First-principles data

orthorhombic FrKAu₂ [#38]; r²SCAN shifted to the HSE06 gap; calculated energy difference ΔE (absorption onset minus band gap): 0.23 eV; optical absorption edge at 10 μm⁻¹ (direct transitions only): 0.95 eV; absorption coefficient at 589 nm from direct transitions: 29 per μm; ideal solar conversion efficiency of a 0.5 micron thick PV cell without phonon-assisted absorption: 0.1 %
triclinic Mg₂Ag₄In [#1]; r2SCAN; N_4d(EF) of Ag in states/(eV·Ag atom): 0.037; N_5s(EF) of In in states/(eV·In atom): 0.067; N_5p(EF) of In in states/(eV·In atom): 0.63